Computed values

Formula	Space group	Method	Result
Hf2FePdSb2	I-42d	r2SCAN shifted to the HSE06 gap	calculated onset above band gap 0.68 eV; onset of direct absorption at 10 per μm 2.05 eV; direct absorption at 589 nm 15 per μm; efficiency of an ideal solar cell 0.5 μm thick by direct absorption 15.0 %
GaCr5S8	Cm	r2SCAN shifted to the HSE06 gap	calculated onset above band gap 0.22 eV; onset of direct absorption at 10 per μm 2.56 eV; direct absorption at 589 nm 0.00 per μm; efficiency of an ideal solar cell 0.5 μm thick by direct absorption 15.0 %
Cs2CuCl7	I4/mmm	r2SCAN+rVV10 shifted to the HSE06 gap	calculated onset above band gap 0.00 eV; onset of direct absorption at 10 per μm 1.85 eV; efficiency of an ideal solar cell 0.5 μm thick by direct absorption 27.1 %
Tl3MoCl7	Cm	r2SCAN+U+rVV10 shifted to the HSE06 gap	calculated onset above band gap 0.14 eV; onset of direct absorption at 10 per μm 3.68 eV; direct absorption at 589 nm 3.9 per μm; efficiency of an ideal solar cell 0.5 μm thick by direct absorption 27.9 %